Computed values

Sc4AsSe3 (Cmmm) by PET-OMat-S (machine-learned potential) → lowest optical-branch frequency at the BZ center (negative for an imaginary mode) 73.74 cm^-1
Al2AsSb (Pmn21), at 4.5 GPa by r²SCAN → lowest optical-branch frequency at the BZ center (negative for an imaginary mode) 42.24 cm^-1, Tr(κ_L)/3 at 300 K 31.93 W m-1 K-1, mean κ_lat of the monoisotopic crystal at T = 300 K 32.44 W m-1 K-1